dolomite MgCaC2O6 (R-3) by PBEsol -> unit cell volume (hexagonal axes) 318.7 Å³, number of formula units Z 3
Y2LaCaC8 (Imma) by r2SCAN -> unit cell volume 727.2 Å³, number of atoms in the cell 48
In3NPAs (Cm) by r2SCAN -> unit cell volume 271.8 Å³, number of atoms in the cell 12, volume per atom 22.65 Å³
In4Pt (Pm-3m) by PBEsol -> unit cell volume (5 atoms) 136.2 Å³
Nb2Tl4S11 (P-1) by PBE+D3 (remark: D3 may have made this false) -> unit cell volume (Z = 2) 893.2 Å³
BiIn2Ti5 (I4/mmm) by r2SCAN -> unit cell volume (Z = 2) 303.4 Å³
Hg3Zn3S2Se4 (P3m1) by r2SCAN -> unit cell volume (Z = 1) 299.4 Å³
ordered GaTe0.625Se0.375 (Pm) by PET-OMAD-S+D3(BJ) (machine-learned potential) -> unit cell volume 418.2 Å³, number of atoms in the cell 16, volume per atom 26.14 Å³
YGe2TaO8 (I-4m2) by r2SCAN+D3(BJ) -> unit cell volume 282.9 Å³, number of formula units Z 2
C6H18Cl2N18NiO4 (P3) by r2SCAN+rVV10 -> unit cell volume (Z = 1) 443.5 Å³
AgSeSTaO7 (Ama2) by MACE-MPA-0+D3(BJ) (machine-learned potential) -> unit cell volume 634.6 Å³, number of formula units Z 4
PtRhTi (P63/mmc) by PBEsol -> unit cell volume 86.97 Å³, number of formula units Z 2
Ru2Ni (Cmcm) by MACE-MPA-0 (machine-learned potential) -> unit cell volume (12 atoms) 156.8 Å³
Al5NbTi2 (Pmm2) by MS-B86bl -> unit cell volume (Z = 1) 129.2 Å³, volume per atom 16.15 Å³
YO2 (I41/amd) by MS-PBEl -> unit cell volume 215.8 Å³, number of atoms in the cell 12, volume per atom 17.99 Å³
ordered In0.5Al0.5P0.5Sb0.5 (P-4m2) by PBEsol+D3(BJ) -> unit cell volume 213.0 Å³, number of atoms in the cell 8
Na2AgCl3 (P-3m1) by LDA -> unit cell volume 119.9 Å³, number of formula units Z 1, volume per atom 19.98 Å³
La6Ca3BC2Ge3 (C2/m) by MACE-MPA-0 (machine-learned potential) -> unit cell volume 782.5 Å³, number of atoms in the cell 30, volume per atom 26.08 Å³
V2WC3 (Cm) by HSE12 -> unit cell volume (12 atoms) 113.7 Å³, volume per atom 9.471 Å³
CdCaSrI6 (P312) by PET-OMat-S+D3(BJ) (machine-learned potential) -> unit cell volume 360.7 Å³, number of formula units Z 1
Ir2W (Cm) by LDA -> unit cell volume 341.3 Å³, number of atoms in the cell 24
Au2Pt3 (R-3m) by r2SCAN -> unit cell volume (hexagonal axes) 241.5 Å³, number of formula units Z 3
PbAlCo (Pnma) by r2SCAN -> unit cell volume 209.9 Å³, number of formula units Z 4
HfNaKF6 (P312) by HSE06 -> unit cell volume (9 atoms) 163.2 Å³
Cs2BiAuBr6 (Fm-3m) by r2SCAN -> unit cell volume 1451 Å³, number of atoms in the cell 40, volume per atom 36.27 Å³
lautite (CuAsS) (Pnma) by PBE -> unit cell volume (12 atoms) 239.5 Å³
TiGeSi2N4O2 (P1) by PBE -> unit cell volume (10 atoms) 138.0 Å³, volume per atom 13.80 Å³
ordered Ta0.5Nb0.5SiN3 (P21) by r2SCAN -> unit cell volume 233.2 Å³, number of atoms in the cell 20
GaAu3Ca2 (Pmm2) by HSE06 -> unit cell volume (Z = 1) 137.5 Å³
CuCsS6 (P-1) by r2SCAN+D4 -> unit cell volume 806.7 Å³, number of formula units Z 4
Si3C (P63mc) by LDA -> unit cell volume 115.1 Å³, number of formula units Z 2, volume per atom 14.39 Å³
Y4B (Pmma) by r2SCAN -> unit cell volume (40 atoms) 1095 Å³